Formula	Space group	Case	Theory	Remark	Surface energy σ [J/m2]
tetragonal HoRh<sub>2</sub>Sn(112) surface	I4/mmm	-	r²SCAN	-	1.15
rhombohedral Bi<sub>6</sub>TeO<sub>12</sub>(10-10) surface	R-3	-	r²SCAN	-	0.31
cubic CdSc<sub>2</sub>S<sub>4</sub>(100) surface	Fd-3m	-	r²SCAN	may be polar	0.80
Ni2Te3O8	C2/c	(001) surface, ending in O over Te	r²SCAN+U	-	0.53
tetragonal CuGa<sub>2</sub>AsSe<sub>2</sub>(001) surface	I-4m2	-	r²SCAN	-	0.35
tetragonal Ti<sub>4</sub>CoGe<sub>3</sub>(101) surface	I4/mcm	11.0 Å film	HSE	doubtful: it includes the strain energy of another functional's geometry	1.89
C40 niobium disilicide(0001) surface	-	terminated by NbSi<sub>2</sub> over NbSi<sub>2</sub>	r²SCAN	-	2.39
alpha-B	R-3m	(10-11) surface, 8.0 Å film	CHGNet 0.3.0 (machine-learned potential)	-	1.10